Calculations on SnPt3La in I4mm with r²SCAN yield an energy above hull of 85 meV/atom, a cohesive energy of 5.73 eV/atom, a states at Fermi level of 0.47 per eV per atom, an unenhanced Sommerfeld coefficient of 5.55 mJ/(mol K²), a density of 13.3 g/cm³ and a formation energy with spin-orbit coupling of -0.854 eV/atom.
With r²SCAN, we obtain for VNi in P4/mmm an energy above hull of 22 meV/atom, a cohesive energy of 4.84 eV/atom, a states at Fermi level of 0.86 per eV per atom, an unenhanced Sommerfeld coefficient of 4.08 mJ/(mol K²) and a density of 7.86 g/cm³.